DFT results

formula & space group & method & unit cell volume (112 atoms) [Å³] \\
\hline
Sr2(VO)3(SeO3)5 & Pnma & HSEsol & 1578 \\